MgAl2O4 (100) deposited on RuAl (100) was studied in r²SCAN+rVV10 (remark: this method missed its lab check), where its static permittivity of the film's bulk crystal along the normal equals 7.88 and its electronic permittivity of the film's bulk crystal along the normal equals 2.94.
Within r²SCAN, Ga on Mg's site next to Ga on Mg's site in MgO [Fm-3m] is found to have a transition level above valence band (+2/0) of 4.47 eV and a transition level above valence band (0/-2) of 5.18 eV.
Within r²SCAN, CrRu3Si2 [P4/mmm] is found to have a mean interband ε2 from 800 to 2500 nm of 20.
Within r²SCAN, PtGe2 [Pnnm] is found to have an interband ε2 (3 eV) of 23 and an interband ε2 (5 eV) of 10.
Within r²SCAN, KO6PtTe [P312] is found to have a sizes of spin moments (with spin-orbit coupling, Pt) of 0.28 μB and a net spin moment (with spin-orbit coupling) of 0.92 μB per formula unit.
Ag4Au4Pd3 [Immm] was studied in r²SCAN, where its absorption of a small sphere in water (400 to 700 nm) equals 24 μm²/μm³ and its absorption of a small sphere in water (700 to 1350 nm) equals 5.3 μm²/μm³.
The Sr_Y defect in strontium yttrium oxide (SrY2O4) [Fd-3m] was studied in r²SCAN with HSE06 band edges (remark: further charges may be stable), where its unpaired electrons (charge 0) equals 1 and its unpaired electrons (charge -1) equals 0.00.
Fm-3m TaC(100) on R-3m Cs2O(0001) was studied in r²SCAN+rVV10, where its shortest distance across equals 3.50 Å and its interface dipole equals 2.00 eV.